compound; symmetry; system; theory; off-diagonal share of the phonon thermal conductivity at 300 K (BTE, machine-learned force field, mass of one atomic species changed) [%]; relative contribution of four-phonon processes to the scattering of heat-carrying modes at 300 K, from the Boltzmann transport equation with a machine-learned potential and one element's atomic mass modified [%]; phonon MFP at 50% κL accumulation at 300 K from the MLIP-based BTE with the atomic mass of one element modified [nm]; a-axis lattice thermal conductivity at 300 K (BTE, machine-learned potential, atomic mass of one element modified) [W/(m K)]; κph,b (300 K, BTE with an ML potential, modified mass for one atomic species) [W/(m K)]; lattice thermal conductivity along the c axis at 300 K (BTE, machine-learning potential) with the atomic mass of one element changed [W/(m K)]
YBO3; No. 63; temperature: 300, mass of: Y, mass: 45.0; Boltzmann equation in PET-MAD, on a structure that the potential relaxed and DFT didn't, with Y's mass set to 45; 6.00; 4.0; 41.6; 7.34; 8.79; 10.57